Compound  Symmetry  Theory  Result
Hf2InN  R3m, #160  HSE  unit cell volume (hexagonal axes) 201.7 Å³; number of formula units Z 3
InN6Sc5  C2/m, #12  PET-MAD-S 1.6 (machine-learned potential)  unit-cell volume 276.1 Å³; number of formula units Z 2
Co3Cu5  P4/mmm, #123  MACE-MPA-0 (machine-learned potential)  volume of the unit cell (Z = 1) 92.48 Å³; volume per atom 11.56 Å³
ZrMoS4  Pm  rVV10  unit-cell volume (Z = 1) 121.6 Å³
FeNi2  Cmcm, #63  GGA-PBE  cell volume 134.1 Å³; number of formula units Z 4
Co2Pt3Ni4  C2/m  HSE  unit cell volume (Z = 2) 237.0 Å³; volume per atom 13.17 Å³
rhombohedral graphite (C)  -  rev-vdW-DF2  unit-cell volume (hexagonal axes) 52.06 Å³; number of atoms in the cell 6
TaMoS4  Pm  optB88-vdW  unit cell volume 113.9 Å³; number of formula units Z 1